First-principles data

Task: estimate the PBEsol result for orthorhombic Ga5Fe2Ba (Immm).
Answer: density of states within about 0.2 eV of the Fermi level 0.762 states/eV per atom, spin polarisation near the Fermi level -27.90 %, shear modulus (Hill average) 37.05 GPa, Young's modulus (Hill average) 93.06 GPa, largest spin moment on one atom 1.021 μB and Poisson's ratio (Hill average) 0.256

Task: estimate the r²SCAN result for AuTi2As3 (P-4m2).
Answer: density of states within about 0.2 eV of the Fermi level 0.497 states/eV per atom

Task: estimate the PBEsol result for orthorhombic CuRuMo3Nb3 (Pmm2).
Answer: density of states within about 0.2 eV of the Fermi level 0.868 states/eV per atom, shear modulus (Hill average) 91.78 GPa, Young's modulus (Hill average) 243.6 GPa, Poisson's ratio (Hill average) 0.327, longitudinal speed of sound in a polycrystal 6.043 km/s and transverse speed of sound in a polycrystal 3.063 km/s

Q: What does PBEsol give for Sn2PbSi (P-6m2)?
A: The density of states within about 0.2 eV of the Fermi level is 0.221 states/eV per atom.

Task: estimate the HSE12s result for AlB2-type Ga2Ba (P6/mmm).
Answer: density of states within about 0.2 eV of the Fermi level 0.501 states/eV per atom and mean Fermi velocity 3.668 10⁵ m/s

Task: estimate the LDA result for Pb2CdSnTe4 (P4mm).
Answer: density of states within about 0.2 eV of the Fermi level 0.141 states/eV per atom

Q: What does PBEsol give for Ti2GaC MAX phase (P63/mmc) (-1.2% uniaxial strain along [0001])?
A: The density of states within about 0.2 eV of the Fermi level is 0.337 states/eV per atom, the energy relative to the unstrained cell is 1.695 meV/atom and the uniaxial stress, positive in tension is -3.187 GPa.

Q: What does vdW-DF3-opt2 give for orthorhombic BiCu (Pmma) (+2% (001) biaxial strain) (remark: doubtful)?
A: The density of states within about 0.2 eV of the Fermi level is 0.357 states/eV per atom.

Task: estimate the r²SCAN result for a tetragonal FeCuCa2O3S(100) slab (P4/nmm) (slab thickness = 9.4 Å).
Answer: density of states within about 0.2 eV of the Fermi level 0.126 states/eV per atom, spin polarisation near the Fermi level -50.82 % and largest spin moment on one atom 3.748 μB

Task: estimate the PBEsol result for SrHg (Pm-3m).
Answer: density of states within about 0.2 eV of the Fermi level 0.639 states/eV per atom, mean Fermi velocity 6.278 10⁵ m/s, shear modulus (Hill average) 19.69 GPa, Young's modulus (Hill average) 49.47 GPa, elastic constant C11 56.32 GPa and elastic constant C12 22.62 GPa

Q: What does WC give for tetragonal PtAg (P4/nmm) (using the RuPt cell parameters)?
A: The density of states within about 0.2 eV of the Fermi level is 0.773 states/eV per atom and the mean Fermi velocity is 4.563 10⁵ m/s.

Q: What does BEEF-vdW give for hexagonal GaPdU (P-62m)?
A: The density of states within about 0.2 eV of the Fermi level is 1.625 states/eV per atom, the spin polarisation near the Fermi level is 61.76 % and the largest spin moment on one atom is 2.269 μB.

Q: What does r²SCAN give for trigonal ZnLiRbF6 (P312) (uniaxially strained by +1.5% along [0001], zero transverse strain) (remark: doubtful: the average over energy may be far from the value at the Fermi level itself, and can even change the other way)?
A: The density of states within about 0.2 eV of the Fermi level is 1.145 states/eV per atom.

Q: What does LDA give for monoclinic Al2CuTa3 (P2/m)?
A: The density of states within about 0.2 eV of the Fermi level is 0.532 states/eV per atom.

Task: estimate the optB86b-vdW result for tetragonal Au2CuY (P4/mmm).
Answer: density of states within about 0.2 eV of the Fermi level 0.580 states/eV per atom and mean Fermi velocity 5.878 10⁵ m/s

Q: What does r2SCAN+SOC give for LuScZnIn (I4/mmm) (-3% biaxial strain in the (110) plane)?
A: The density of states within about 0.2 eV of the Fermi level is 0.630 states/eV per atom, the energy relative to the unstrained cell is 10.40 meV/atom and the mean in-plane stress, positive in tension is -2.465 GPa.

Task: estimate the r²SCAN result for tetragonal SnNiRhLaSb (P4/nmm).
Answer: density of states within about 0.2 eV of the Fermi level 0.622 states/eV per atom

Task: estimate the HSE06 result for cubic ZnSr3O (Pm-3m) (using the Ca3ZnO cell parameters).
Answer: density of states within about 0.2 eV of the Fermi level 0.738 states/eV per atom